Computed values

compound, symmetry, functional, result
Ca1 Nb1 O4, #14, HSEsol, net spin moment 0.00 μ_B/atom
Ca2 K3 O6 U1, #12, r2SCAN+U, nearest-neighbour bond length d(U–O) 2.18 Å; nearest-neighbour bond length d(Ca–O) 2.39 Å; nearest-neighbour bond length d(K–O) 2.72 Å